Calculations on TiNb₃Ir₄ (space group P4/mmm) with r2SCAN yield a reflectivity (450 nm) of 60 %, a reflectivity (550 nm) of 57 %, a reflectivity (633 nm) of 54 % and a reflectivity (650 nm) of 53 %. Calculations on AuSb₂P (space group Pmm2) with r2SCAN yield a reflectivity (450 nm) of 74 %, a reflectivity (550 nm) of 66 %, a reflectivity (633 nm) of 68 % and a reflectivity (650 nm) of 68 %.